## orthorhombic Al2GaN3 (Immm), on the lattice of Sc2GaN3
GGA-PBEsol results
remark: doubtful
lowest zone-center optical phonon frequency (negative if imaginary): -165.9 1/cm